Calculated properties

Task: estimate the DFT (r2SCAN) result for Nb6C (P-1).
Answer: unit-cell volume 231.6 Å³, number of formula units Z 2 and volume per atom 16.54 Å³

Task: estimate the DFT (r2SCAN) result for Mo4C (P21).
Answer: unit-cell volume (Z = 16) 1100 Å³

Q: What does DFT-PBEsol give for tetragonal SnMgO2 (No. 115)?
A: The unit-cell volume is 61.09 Å³ and the number of formula units Z is 1.

Q: What does DFT-PBEsol give for tetragonal PbInPt (No. 129)?
A: The unit-cell volume (Z = 2) is 140.3 Å³.

Task: estimate the PET-MAD-S 1.6 (machine-learned potential) result for orthorhombic GaAl2P2As (No. 44).
Answer: unit-cell volume (12 atoms) 254.8 Å³

Q: What does PET-OMat-S (machine-learned potential) give for orthorhombic Al2GaP3 (No. 44)?
A: The unit-cell volume (Z = 2) is 250.6 Å³.

Task: estimate the PET-MAD-S 1.6+D3(BJ) (machine-learned potential) result for cubic titanium(IV) oxide (No. 227).
Answer: unit-cell volume 577.5 Å³, number of formula units Z 8 and volume per atom 24.06 Å³

Q: What does vdW-DF-C09 give for orthorhombic ordered RuCl1.5Br1.5 (No. 38)?
A: The unit-cell volume is 358.5 Å³ and the number of atoms in the cell is 16.

Task: estimate the PET-OMat-S (machine-learned potential) result for tetragonal hafnium(IV) silicate (No. 141).
Answer: unit-cell volume 263.3 Å³ and number of atoms in the cell 24

Q: What does DFT-PBEsol give for monoclinic SrSbO2Cl (No. 11)?
A: The unit-cell volume (Z = 2) is 208.4 Å³.

Q: What does DFT-PBE give for SnS2 (I-42d)?
A: The unit-cell volume is 369.5 Å³ and the number of formula units Z is 4.

Task: estimate the hybrid DFT (HSE06) result for cubic ZnNaCs2F6 (No. 225).
Answer: unit-cell volume (Z = 4) 683.2 Å³

Q: What does PET-OMat-S+D3(BJ) (machine-learned potential) give for phenacite-type trigermanium tetranitride?
A: The unit-cell volume is 174.9 Å³ and the number of atoms in the cell is 14.

Task: estimate the DFT-PBE result for hexagonal InMgY (No. 189).
Answer: unit-cell volume (Z = 3) 230.8 Å³ and volume per atom 25.65 Å³

Task: estimate the PET-OMAD-S (machine-learned potential) result for bcc metallic silver.
Answer: unit-cell volume (2 atoms) 33.43 Å³ and volume per atom 16.71 Å³

Q: What does WC give for tetragonal ordered Mg0.8Zn0.2O (No. 87)?
A: The unit-cell volume is 191.6 Å³ and the number of atoms in the cell is 20.